Simulation summary

With r²SCAN + SOC, we obtain for CB electrons in NaHF2 (sodium hydrogen fluoride) (space group I4/mcm, #140) a thermoelectric power at 900 K and a carrier density of 1e+18 cm⁻³ of -563 μV K⁻¹, a thermoelectric power at 900 K and a carrier density of 1e+19 cm⁻³ of -366 μV K⁻¹ and a thermoelectric power at 900 K and a carrier density of 1e+20 cm⁻³ of -179 μV K⁻¹. With HSE06 + SOC, we obtain for holes in ZnGeF6 (space group R-3) (remark: The holes are so heavy that they may hop rather than move in bands, which the calculation assumes) a thermoelectric power at 900 K and a carrier density of 1e+18 cm⁻³ of 919 μV K⁻¹, a thermoelectric power at 900 K and a carrier density of 1e+19 cm⁻³ of 721 μV K⁻¹, a thermoelectric power at 900 K and a carrier density of 1e+20 cm⁻³ of 522 μV K⁻¹ and a thermoelectric power at 900 K and a carrier density of 1e+21 cm⁻³ of 323 μV K⁻¹. Calculations on holes in RhSb3 (space group Im-3) with r²SCAN + SOC (remark: The undoped crystal's own electrons and holes change the coefficient by 10 μV/K or more up to 10¹⁸ per cm³ at 300 K, up to 10¹⁹ at 600 K and up to 10¹⁹ at 900 K, and the second set's often at heavier doping and lower temperature too. Those values hang on the gap, and on giving electrons and holes the same relaxation time. HSE06 gives these bands a gap of 0.09 eV) yield a thermoelectric power at 900 K and a carrier density of 1e+18 cm⁻³ of 37 μV K⁻¹, a thermoelectric power at 900 K and a carrier density of 1e+19 cm⁻³ of 59 μV K⁻¹ and a thermoelectric power at 900 K and a carrier density of 1e+20 cm⁻³ of 90 μV K⁻¹. With r²SCAN + SOC, we obtain for hole carriers in Mg2WO5 (space group Cmcm, #63) a thermoelectric power at 900 K and a carrier density of 1e+18 cm⁻³ of 762 μV K⁻¹, a thermoelectric power at 900 K and a carrier density of 1e+19 cm⁻³ of 563 μV K⁻¹, a thermoelectric power at 900 K and a carrier density of 1e+20 cm⁻³ of 367 μV K⁻¹ and a thermoelectric power at 900 K and a carrier density of 1e+21 cm⁻³ of 183 μV K⁻¹. With r²SCAN + SOC, we obtain for electrons in AuSbO3 (space group C2/m) (remark: The undoped crystal's own electrons and holes change the coefficient by 10 μV/K or more up to 10²⁰ per cm³ at 300 K, up to 10²⁰ at 600 K and up to 10²⁰ at 900 K, and the second set's often at heavier doping and lower temperature too. Those values hang on the overlap, and on giving electrons and holes the same relaxation time. r2SCAN can close a real gap. HSE06 gives these bands a gap of 0.44 eV) a thermoelectric power at 900 K and a carrier density of 1e+18 cm⁻³ of -33 μV K⁻¹, a thermoelectric power at 900 K and a carrier density of 1e+19 cm⁻³ of -36 μV K⁻¹, a thermoelectric power at 900 K and a carrier density of 1e+20 cm⁻³ of -61 μV K⁻¹ and a thermoelectric power at 900 K and a carrier density of 1e+21 cm⁻³ of -49 μV K⁻¹. With r²SCAN + SOC, we obtain for holes in Ruddlesden-Popper Ba2ZrO4 (space group I4/mmm) a thermoelectric power at 900 K and a carrier density of 1e+18 cm⁻³ of 833 μV K⁻¹, a thermoelectric power at 900 K and a carrier density of 1e+19 cm⁻³ of 635 μV K⁻¹, a thermoelectric power at 900 K and a carrier density of 1e+20 cm⁻³ of 437 μV K⁻¹ and a thermoelectric power at 900 K and a carrier density of 1e+21 cm⁻³ of 241 μV K⁻¹. With HSE06 + SOC, we obtain for electrons in Ag2GeSiTe4 (space group Fmm2) a thermoelectric power at 900 K and a carrier density of 1e+18 cm⁻³ of -128 μV K⁻¹, a thermoelectric power at 900 K and a carrier density of 1e+19 cm⁻³ of -267 μV K⁻¹ and a thermoelectric power at 900 K and a carrier density of 1e+20 cm⁻³ of -164 μV K⁻¹. With HSE06 + SOC, we obtain for hole carriers in MgZnSn2As4 (space group I-4, #82) a thermoelectric power at 900 K and a carrier density of 1e+18 cm⁻³ of 620 μV K⁻¹, a thermoelectric power at 900 K and a carrier density of 1e+19 cm⁻³ of 439 μV K⁻¹, a thermoelectric power at 900 K and a carrier density of 1e+20 cm⁻³ of 252 μV K⁻¹ and a thermoelectric power at 900 K and a carrier density of 1e+21 cm⁻³ of 110 μV K⁻¹. Calculations on CB electrons in Mg2Cd2Te3Se (space group C2, #5) with r²SCAN + SOC yield a thermoelectric power at 900 K and a carrier density of 1e+18 cm⁻³ of -414 μV K⁻¹, a thermoelectric power at 900 K and a carrier density of 1e+19 cm⁻³ of -224 μV K⁻¹ and a thermoelectric power at 900 K and a carrier density of 1e+20 cm⁻³ of -83 μV K⁻¹. With HSE06 + SOC, we obtain for CB electrons in OsPS (space group P21/c, #14) a thermoelectric power at 900 K and a carrier density of 1e+18 cm⁻³ of -736 μV K⁻¹, a thermoelectric power at 900 K and a carrier density of 1e+19 cm⁻³ of -539 μV K⁻¹, a thermoelectric power at 900 K and a carrier density of 1e+20 cm⁻³ of -344 μV K⁻¹ and a thermoelectric power at 900 K and a carrier density of 1e+21 cm⁻³ of -170 μV K⁻¹. With r²SCAN + SOC, we obtain for CB electrons in CaGeF6 (space group R-3, #148) a thermoelectric power at 900 K and a carrier density of 1e+18 cm⁻³ of -588 μV K⁻¹, a thermoelectric power at 900 K and a carrier density of 1e+19 cm⁻³ of -390 μV K⁻¹, a thermoelectric power at 900 K and a carrier density of 1e+20 cm⁻³ of -201 μV K⁻¹ and a thermoelectric power at 900 K and a carrier density of 1e+21 cm⁻³ of -62 μV K⁻¹. With r²SCAN + SOC, we obtain for CB electrons in cubic perovskite caesium cadmium fluoride (space group Pm-3m, #221) a thermoelectric power at 900 K and a carrier density of 1e+18 cm⁻³ of -527 μV K⁻¹, a thermoelectric power at 900 K and a carrier density of 1e+19 cm⁻³ of -330 μV K⁻¹ and a thermoelectric power at 900 K and a carrier density of 1e+20 cm⁻³ of -149 μV K⁻¹. Calculations on electrons in Y2Ru3Ge5 (space group Ibam) with r²SCAN + SOC (remark: The undoped crystal's own electrons and holes change the coefficient by 10 μV/K or more up to 10²¹ per cm³ at 300 K, up to 10²¹ at 600 K and up to 10²¹ at 900 K, and the second set's often at heavier doping and lower temperature too. Those values, of which some even have their sign reversed, hang on the overlap, and on giving electrons and holes the same relaxation time. HSE06 gives these bands no gap) yield a thermoelectric power at 900 K and a carrier density of 1e+18 cm⁻³ of 10 μV K⁻¹, a thermoelectric power at 900 K and a carrier density of 1e+19 cm⁻³ of 9 μV K⁻¹, a thermoelectric power at 900 K and a carrier density of 1e+20 cm⁻³ of 8 μV K⁻¹ and a thermoelectric power at 900 K and a carrier density of 1e+21 cm⁻³ of -5 μV K⁻¹. Calculations on hole carriers in Ca3Cu2Zn2As4 (space group P-3m1, #164) with r²SCAN + SOC (remark: The undoped crystal's own electrons and holes change the coefficient by 10 μV/K or more up to 10¹⁸ per cm³ at 300 K, up to 10¹⁹ at 600 K and up to 10²⁰ at 900 K, and the second set's often at heavier doping and lower temperature too. Those values hang on the gap, and on giving electrons and holes the same relaxation time. r2SCAN usually makes a gap too narrow. HSE06 gives these bands a gap of 0.61 eV) yield a thermoelectric power at 900 K and a carrier density of 1e+18 cm⁻³ of 32 μV K⁻¹, a thermoelectric power at 900 K and a carrier density of 1e+19 cm⁻³ of 75 μV K⁻¹ and a thermoelectric power at 900 K and a carrier density of 1e+20 cm⁻³ of 140 μV K⁻¹. Calculations on CB electrons in BaCuSi2P3 (space group P21/m, #11) with r²SCAN + SOC (remark: The undoped crystal's own electrons and holes change the coefficient by 10 μV/K or more up to 10¹⁸ per cm³ at 900 K, and the second set's often at heavier doping and lower temperature too. Those values hang on the gap, and on giving electrons and holes the same relaxation time. r2SCAN usually makes a gap too narrow. HSE06 gives these bands a gap of 1.13 eV) yield a thermoelectric power at 900 K and a carrier density of 1e+18 cm⁻³ of -395 μV K⁻¹, a thermoelectric power at 900 K and a carrier density of 1e+19 cm⁻³ of -346 μV K⁻¹ and a thermoelectric power at 900 K and a carrier density of 1e+20 cm⁻³ of -162 μV K⁻¹. With HSE06 + SOC, we obtain for hole carriers in ZnAl2B28 (space group P1, #1) a thermoelectric power at 900 K and a carrier density of 1e+18 cm⁻³ of 683 μV K⁻¹, a thermoelectric power at 900 K and a carrier density of 1e+19 cm⁻³ of 508 μV K⁻¹, a thermoelectric power at 900 K and a carrier density of 1e+20 cm⁻³ of 311 μV K⁻¹ and a thermoelectric power at 900 K and a carrier density of 1e+21 cm⁻³ of 123 μV K⁻¹.